Simulation summary

Calculations on Y2HfSi2 (P4/mbm) with r2SCAN meta-GGA yield a number of electrons in occupied 4d states per Y atom of 2.2, a band center ε_4d − E_F of occupied Y states of -2.03 eV, a number of electrons in occupied 5d states per Hf atom of 2.8, a band center ε_5d − E_F of occupied Hf states of -1.47 eV, a number of electrons in occupied 3p states per Si atom of 3.1 and a band center ε_3p − E_F of occupied Si states of -2.57 eV.
With r2SCAN meta-GGA, we obtain for LaCu3Se3 (P-31m) a number of electrons in occupied 5d states per La atom of 2.0, a number of electrons in occupied 4f states per La atom of 0.2, a band center ε_4f − E_VBM of occupied La states of -1.74 eV, a number of electrons in occupied 3d states per Cu atom of 9.8, a band center ε_3d − E_VBM of occupied Cu states of -2.18 eV and a number of electrons in occupied 4p states per Se atom of 4.7.
With r2SCAN meta-GGA, we obtain for La(SeO4)Cl (C2/m) a number of electrons in occupied 5d states per La atom of 1.1, a band center ε_5d − E_VBM of occupied La states of -3.21 eV, a number of electrons in occupied 4f states per La atom of 0.2, a band center ε_4f − E_VBM of occupied La states of -2.10 eV, a number of electrons in occupied 4p states per Se atom of 1.4 and a band center ε_4p − E_VBM of occupied Se states of -6.18 eV.
With r2SCAN meta-GGA, we obtain for Ru2FeSi (P4/mmm) a number of electrons in occupied 4d states per Ru atom of 7.5, a band center ε_4d − E_F of occupied Ru states of -2.96 eV, a number of electrons in occupied 3d states per Fe atom of 6.4, a band center ε_3d − E_F of occupied Fe states of -3.79 eV, a number of electrons in occupied 3p states per Si atom of 2.7 and a band center ε_3p − E_F of occupied Si states of -4.91 eV.